DFT results

Crystal, Symmetry, Functional, Result
ZnSn2PbTe4, C2/m, PBEsol, volume of the unit cell (Z = 2) 469.8 Å³
Ca3GeO5, P-43m, PBEsol, cell volume V (9 atoms) 127.5 Å³
In2Ir2B, Immm, HSE12, unit cell volume (10 atoms) 157.1 Å³; volume per atom 15.71 Å³
Sc4O4I3Br, Cm, r2SCAN+D3(BJ)-ATM, cell volume V 523.5 Å³; number of formula units Z 2; volume per atom 21.81 Å³
cubic Na3Sb, Fm-3m, PBE, cell volume V 427.4 Å³; number of atoms in the cell 16; volume per atom 26.71 Å³
Ag3AuY2, P4mm, PET-OMAD-S (machine-learned potential), cell volume 122.3 Å³; number of atoms in the cell 6
ZrSi2N4, Pm, revPBE, unit cell volume (14 atoms) 176.6 Å³; volume per atom 12.61 Å³
Mg3O2Se, Immm, PBEsol, unit cell volume (Z = 2) 157.6 Å³
TlCsTeSe2, C2/m, r2SCAN+rVV10, cell volume 703.1 Å³; number of atoms in the cell 20
Cd2GeSe4, I-42m, HSE06, volume of the unit cell 406.3 Å³; number of formula units Z 2
In2BeS4, Pc, r2SCAN+rVV10, unit cell volume (Z = 2) 308.0 Å³; volume per atom 22.00 Å³
CuS2 (copper disulphide), P2_1, PBE, volume of the unit cell (6 atoms) 272.0 Å³
Ga3Al2N3Sb2, Cm, PET-OMat-S (machine-learned potential), volume of the unit cell (Z = 2) 359.1 Å³
Mg4Sn3GeAs8, P1, PET-OMAD-S (machine-learned potential), unit-cell volume 429.8 Å³; number of formula units Z 1; volume per atom 26.86 Å³
Cu2HgSnS2TeSe, Cm, MACE-MPA-0 (machine-learned potential), cell volume (16 atoms) 400.4 Å³
SnIn2Cu3Au3, P3m1, PBE+D3(BJ), cell volume 164.7 Å³; number of atoms in the cell 9
InTe (indium(II) telluride), Fm-3m, r2SCAN, cell volume V (Z = 4) 241.8 Å³
AlB4N5, R3m, PBEsol, "unit cell volume (hexagonal axes, Z = 3) 202.3 Å³; volume per atom 6.744 Å³"
Y2WO12Se3, P-1, r2SCAN, cell volume (36 atoms) 474.1 Å³
B2 CdSc, Pm-3m, r2SCAN, volume of the unit cell (Z = 1) 43.68 Å³
SrSc2HfO6, R-3, MACE-MPA-0 (machine-learned potential), "cell volume V (hexagonal axes, 30 atoms) 460.3 Å³"
TaW2MoP4, Amm2, OFR2, volume of the conventional unit cell (Z = 2) 234.8 Å³; volume per atom 14.67 Å³
hexaiodobenzene (periodobenzene), -, r2SCAN+D3(BJ), volume of the conventional unit cell 610.3 Å³; number of atoms in the cell 24
Mo3VN4, P-6m2, r2SCAN+SOC, unit cell volume 76.88 Å³; number of formula units Z 1